Calculated properties

Formula	Symmetry	Case	Functional	Maximum distance from I to its first-shell neighbors [Å]	Relative volume change [%]
Cl2 Ga1 I1	C2/m	at 1.5 gigapascals	HSE06+D3	2.456	-16.93